When Ag1 Ti2 Zn1 [I4/mmm, no. 139] is calculated with PBEsol, the ρλ product along [001] is 13.04 10⁻¹⁶ Ω m². We ran PBEsol on La2 Pt1 [I4/mcm, no. 140] (keeping the La2Ni lattice) and found that its ρλ product along [001] is 11.31 10⁻¹⁶ Ω m².